compound	space group	theory	unit cell volume (Z = 2) [Å³]
SrRh$_{2}$P$_{2}$	I4/mmm	DFT-LDA	175.2